DFT results

Within DFT (PBEsol), HfAgZn<sub>2</sub> intermetallic [Fm-3m, #225] is found to have a volume of the conventional unit cell (Z = 4) of 255.7 Å³. Within DFT (PBEsol), Ti<sub>2</sub>Ni<sub>3</sub> intermetallic [Cmcm, #63] is found to have a volume of the conventional unit cell of 248.3 Å³ and a number of atoms in the cell of 20. lead zinc selenide (PbZnSe<sub>2</sub>) [P-6m2, #187] was studied in r²SCAN+rVV10, where its unit-cell volume equals 245.6 Å³, its number of atoms in the cell equals 8 and its volume per atom equals 30.70 Å³. Within DFT (PBEsol), Sr<sub>2</sub>Au<sub>2</sub>CoO<sub>2</sub>Se<sub>2</sub> [I4/mmm, #139] is found to have a unit cell volume (18 atoms) of 310.5 Å³. Within SevenNet-0 (machine-learned potential), ordered BeZnS<sub>1.5</sub>Se<sub>0.5</sub> [P3m1, #156] is found to have a unit cell volume of 145.3 Å³ and a number of atoms in the cell of 8. KPu(SO<sub>4</sub>)<sub>2</sub> [P-1, #2] was studied in r²SCAN+U, where its volume of the unit cell equals 316.6 Å³, its number of formula units Z equals 2 and its volume per atom equals 13.19 Å³. cesium barium lead chloride (Cs<sub>2</sub>BaPbCl<sub>6</sub>) [P4/mmm, #123] was studied in MACE-MPA-0 (machine-learned potential), where its volume of the conventional unit cell (10 atoms) equals 412.1 Å³ and its volume per atom equals 41.21 Å³. Within DFT (r2SCAN), zirconium titanium bismuth antimonide (Zr<sub>3</sub>TiBi<sub>2</sub>Sb<sub>2</sub>) [P3m1, #156] is found to have a unit cell volume of 199.6 Å³ and a number of formula units Z of 1.